Computed values

Sc6Si2SbSe3 in C2/m, 121Sb Mössbauer spectrum by r2SCAN => δIS (Sb, rel. to InSb) 1.37 mm/s, eQV_zz(Sb) 0.49 mm/s, Vzz at the Sb nucleus -1.13 ×10²¹ V/m², quadrupole asymmetry parameter for antimony 0.32
Li₂Cu₃Se₄O₁₄ in C2/c, No. 15 by r2SCAN => Li RMS displacement per axis at 0 K 0.088 Å, Cu RMS displacement per axis at 0 K 0.045 Å, Se RMS displacement per axis at 0 K 0.039 Å, O RMS displacement per axis at 0 K 0.063 Å
HgYTe₂ in P-1, No. 2 by r²SCAN+rVV10 => energy above the convex hull 37 meV atom⁻¹, E_coh per atom 3.58 eV/atom, ρ 6.73 g/cm³, SOC-corrected formation energy -1.051 eV/atom
Ta₂ScC₃ in C2/m, No. 12 by r2SCAN => rigidity modulus 216 GPa, elastic modulus (E) 514 GPa
Ga₂CdBr₆ in C2/c, No. 15 by HSE06 => computed smallest direct gap 3.72 eV, computed band gap in the presence of spin-orbit coupling 3.64 eV
Mo₃ScLiO₈ in P6₃mc, No. 186 by r²SCAN+U => ΔHf -2.36 eV/atom
Sr2Au15Sn2 in R-3m by r2SCAN => electronic DOS at the Fermi energy 0.29 per eV per atom
W₂Ni₂CaSr₃O₁₂ in P1, No. 1 by r²SCAN+U => magnetic ordering temperature in the mean-field approximation 43 K, Weiss constant θ -46 K, width of the magnon spectrum 12 meV, maximum magnon velocity 11 km/s, minimum magnon velocity v_min 1.2 km/s
ZnKPO₄ in Pna2₁, No. 33 by r²SCAN shifted to the HSE06 gap => photon energy at which the direct absorption coefficient reaches 1 μm⁻¹ 6.87 eV, computed E_onset − Eg 0.83 eV, photon energy at which the direct absorption coefficient reaches 10 μm⁻¹ 7.44 eV, direct absorption coefficient at 589 nm 0.00 per μm, maximum theoretical PV efficiency for a 0.5-micrometer-thick absorber (direct absorption only) 0.0 %
AgCrHfS4 in P2/m by r2SCAN => energy above the convex hull 28 meV atom⁻¹, E_coh per atom 4.68 eV/atom, ρ 5.42 g/cm³, SOC-corrected formation energy -1.169 eV/atom
Al₃InSb₄ in P-43m, No. 215, electrons as charge carriers by HSE06 + SOC => Seebeck coefficient at room temperature and a carrier concentration of 1e+18 cm⁻³ -364 uV/K, Seebeck coefficient at room temperature and a carrier concentration of 1e+19 cm⁻³ -182 uV/K, Seebeck coefficient at room temperature and a carrier concentration of 1e+20 cm⁻³ -73 uV/K, Seebeck coefficient at room temperature and a carrier concentration of 1e+21 cm⁻³ -54 uV/K
PdNb₂S₆ in C2/m, No. 12 by HSE06+D3(BJ) => ΔHf -1.05 eV/atom
CuSrSeF in P4/nmm, No. 129, hole-type charge carriers by HSE06 + SOC => Seebeck coefficient at 900 K and a carrier concentration of 1e+18 cm⁻³ 712 uV/K, Seebeck coefficient at 900 K and a carrier concentration of 1e+19 cm⁻³ 514 uV/K, Seebeck coefficient at 900 K and a carrier concentration of 1e+20 cm⁻³ 319 uV/K, Seebeck coefficient at 900 K and a carrier concentration of 1e+21 cm⁻³ 138 uV/K
FrHCl₂ in Immm, No. 71 by r²SCAN+rVV10 => electron DOS mass mde 0.44 m₀, 300 K effective density of conduction-band states NC 7.2e+18 cm⁻³, energy separation to the next conduction band 1.44 eV, effective mass of holes 1.7 m₀, density-of-states mass md* for holes 13 m₀, effective density of states in the valence band at room temperature 1.2e+21 cm⁻³
C₃₆H₃₆Fe₂O₂S₂Sn in P1, No. 1 by r²SCAN+rVV10 shifted to the HSE06 gap => photon energy at which the direct absorption coefficient reaches 1 μm⁻¹ 4.46 eV, computed E_onset − Eg 0.09 eV, photon energy at which the direct absorption coefficient reaches 10 μm⁻¹ 5.43 eV, direct absorption coefficient at 589 nm 0.00 per μm, maximum theoretical PV efficiency for a 0.5-micrometer-thick absorber (direct absorption only) 0.0 %
AlInAu₂Zr₂ in Pm, No. 6 by r2SCAN => energy above the convex hull 16 meV atom⁻¹, E_coh per atom 4.67 eV/atom, ρ 9.19 g/cm³, SOC-corrected formation energy -0.682 eV/atom
La₂BaTe₄ in Cmcm, No. 63, (001) slab, a half layer of BaTe termination above Te, from the bulk band edges by HSE06 => surface electron affinity (EA) 4.20 eV
TiNbCo2Cu in Ama2 by r2SCAN => atomic volume 13.4 A^3/atom
Mg2Pd5P2 in P4/mmm by r2SCAN => elastic stiffness C11 199 GPa, elastic stiffness C12 85.1 GPa, elastic stiffness C13 124 GPa, elastic stiffness C33 205 GPa, elastic stiffness C44 56.6 GPa, elastic stiffness C66 43.7 GPa
MnSi in P2₁/c, No. 14 by r2SCAN => Vzz at the Mn nucleus 2.79 ×10²¹ V/m², quadrupole asymmetry parameter for manganese 0.54, modulus of the manganese nuclear quadrupole coupling e²Qq/h 22.3 MHz, highest ν_NQR(Mn) 6.35 MHz, Vzz at the Si nucleus 2.20 ×10²¹ V/m², quadrupole asymmetry parameter for silicon 0.47
Ir₂RhMg₃Y₂La in Amm2, No. 38 by r2SCAN => CIELAB lightness 79, CIE 1976 a* coordinate -1, b* -1, C* (CIELAB color) 2
TaCu₂TlS₄ in Ama2, No. 40, hole-type charge carriers by r²SCAN + SOC => highest power factor normalised by the relaxation time at room temperature 13 ×10¹⁰ W/(m K² s), highest power factor normalised by the relaxation time at 600 K 24 ×10¹⁰ W/(m K² s), highest power factor normalised by the relaxation time at 900 K 29 ×10¹⁰ W/(m K² s)
In₃AgTe₄ in P-4m2, No. 115 by r²SCAN+rVV10 shifted to the HSE06 gap => computed E_onset − Eg 0.64 eV, photon energy at which the direct absorption coefficient reaches 10 μm⁻¹ 1.61 eV, direct absorption coefficient at 589 nm 15 per μm, maximum theoretical PV efficiency for a 0.5-micrometer-thick absorber (direct absorption only) 8.7 %
Y₃C₂Bi in P6₃/mmc, No. 194 by r2SCAN => Vzz at the C nucleus 0.30 ×10²¹ V/m², quadrupole asymmetry parameter for carbon 0.00, Vzz at the Bi nucleus -110 ×10²¹ V/m², quadrupole asymmetry parameter for bismuth 0.00, modulus of the bismuth nuclear quadrupole coupling e²Qq/h 1125 MHz, highest ν_NQR(Bi) 188 MHz
La6CoNiAg2 in R-3 by r2SCAN => elastic stiffness C15 -1.1 GPa
PtPdMo in Pmmn, No. 59 by r2SCAN => C_abs/V of a small sphere in water (400–700 nm) 7.4 μm²/μm³, C_abs/V of a small sphere in water (700–1350 nm) 3.2 μm²/μm³
Cu₂CaSiS₄ in I-42m, No. 121 by r2SCAN => hole Fröhlich coupling constant 1.21, Eb (hole polaron) 41 meV, hole polaron effective mass 1.1 m₀, average LO phonon energy 33 meV
AlIrS in Pmn2₁, No. 31 by PBEsol => directionally averaged hole effective mass (harmonic mean) 0.436 m₀, isotropic shear modulus μ (Hill approximation) 81.01 GPa, isotropic Young's modulus in the Voigt–Reuss–Hill (VRH) scheme 206.7 GPa, νH 0.276, polycrystalline longitudinal sound velocity 5.477 km/s
Ga₃Ta₅ in I4/mcm, No. 140 by r2SCAN => S11 + S12 at 0 K 2.35 1/TPa, elastic compliance constant s13 at T = 0 K -0.76 1/TPa, elastic compliance constant s33 at T = 0 K 3.53 1/TPa
BaMg2Cd4 in I4/mmm by r2SCAN => bulk modulus B0 42 GPa
Ni₉S₈ in Fm-3m, No. 225 by r2SCAN => atomic volume 14.7 A^3/atom
In₅PdS₈ in F-43m, No. 216 by r2SCAN => palladium 4d density of states at the Fermi energy per eV per palladium atom 2.15, indium 5s density of states at the Fermi energy per eV per indium atom 0.031, indium 5p density of states at the Fermi energy per eV per indium atom 0.024, sulfur 3p density of states at the Fermi energy per eV per sulfur atom 0.26